Formula	Space group	Theory	Unit cell volume (Z = 4) [Å³]	Volume per atom [Å³]
MnCo2Zn	Fm-3m	LDA	169.5	10.59